DFT results

Q: What does r2SCAN give for CaSc<sub>2</sub>Au<sub>2</sub> [#127]?
A: The unit cell volume is 223.6 Å³ and the number of atoms in the cell is 10.